Calculated properties

Within MACE-MPA-0 (machine-learned potential), Al3Sb2P (Cmc21) is found to have a cell volume V of 630.4 Å³, a number of formula units Z of 4 and a volume per atom of 26.27 Å³.
Within vdW-DF3-opt2, AgIO3 (Pca21) is found to have a conventional cell volume (Z = 8) of 606.8 Å³ and a volume per atom of 15.17 Å³.